rigid-ion Morse (force field) run on Mg3ZnO4 (space group Pmm2) finished: cell volume V = 89.27 Å³, number of formula units Z = 1
GGA-PBEsol run on orthorhombic AgSeS (space group Pmn2₁) finished: cell volume V (Z = 2) = 125.3 Å³
r²SCAN+rVV10 run on trigonal Cs₆Te₂S (space group P3̄1m) finished: cell volume V = 473.5 Å³, number of formula units Z = 1, volume per atom = 52.61 Å³
MACE-MPA-0 (machine-learned potential) run on cubic MgZr₃N (space group Pm3̄m) finished: cell volume V (5 atoms) = 92.60 Å³